Simulation summary

Compound & Space group & Method & Result \\
\hline
InAuLi2 & F-43m & PET-OMAD-S (machine-learned potential) & unit cell volume (Z = 4) 266.4 Å³; volume per atom 16.65 Å³ \\
Ca2LaRhPt2Pb3 & Amm2 & DFT-r2SCAN & unit cell volume 423.5 Å³; number of atoms in the cell 18 \\
Rb2K2BeAsP & R3m & r2SCAN+D4 & unit cell volume (hexagonal axes) 737.7 Å³; number of atoms in the cell 21 \\
Sn2Au3Rb & P-1 & DFT-r2SCAN & unit cell volume 173.4 Å³; number of atoms in the cell 6 \\
La2PoTe & P4/mmm & DFT-r2SCAN & unit cell volume 141.9 Å³; number of formula units Z 1; volume per atom 35.47 Å³ \\
NaK3Rb2Cs2S4 & Fmm2 & PET-OMat-S (machine-learned potential) & unit cell volume 1684 Å³; number of formula units Z 4 \\
TaSbO5 & I4mm & DFT-PBE & unit cell volume 267.4 Å³; number of formula units Z 2; volume per atom 19.10 Å³ \\
chalcopyrite MgGeAs2 & - & DFT (LDA) & unit cell volume 383.9 Å³; number of formula units Z 4; volume per atom 23.99 Å³ \\
anti-CdI2-type Ag2F & - & DFT-HSE06 & unit cell volume (Z = 1) 46.05 Å³ \\
Zn3SmAs4 & R3m & DFT-r2SCAN & unit cell volume (hexagonal axes, 48 atoms) 1105 Å³ \\
W5Al6 & Cmmm & PET-OMAD-S (machine-learned potential) & unit cell volume 330.4 Å³; number of atoms in the cell 22 \\
MoCrSr2O5 & I4mm & DFT-r2SCAN & unit cell volume (18 atoms) 239.8 Å³ \\
Au5AgPt2 & I4/mmm & DFT-PBEsol & unit cell volume (16 atoms) 262.4 Å³; volume per atom 16.40 Å³ \\
fcc Ti & - & DFT-r2SCAN & unit cell volume (4 atoms) 69.41 Å³; volume per atom 17.35 Å³ \\
cotunnite-type SnCl2 & - & r2SCAN+rVV10 & unit cell volume 314.4 Å³; number of formula units Z 4 \\
In5Sb3Te3 & Pmm2 & DFT-PBEsol & unit cell volume (11 atoms) 390.6 Å³; volume per atom 35.51 Å³ \\
InGa2BP4 & Cm & DFT-HSE06 & unit cell volume (Z = 2) 306.6 Å³ \\
Al3GaN4 & Cm & PET-OMAD-S (machine-learned potential) & unit cell volume 171.2 Å³; number of formula units Z 2 \\
Fe2TlF7 & P21 & r2SCAN+U & unit cell volume (20 atoms) 311.6 Å³ \\
Ru2LiNa3O6 & C2/m & r2SCAN+rVV10 & unit cell volume (24 atoms) 249.1 Å³ \\
HgTa2O6 & P42/mnm & DFT-r2SCAN & unit cell volume (Z = 2) 229.3 Å³ \\
MoVTa2C2 & P3m1 & MACE-MPA-0 (machine-learned potential) & unit cell volume (6 atoms) 76.96 Å³ \\
Zr2N & P42/mnm & r2SCAN+rVV10 & unit cell volume 96.24 Å³; number of formula units Z 2 \\
Ni2HoSi2 & I4/mmm & DFT-r2SCAN & unit cell volume (Z = 2) 145.9 Å³ \\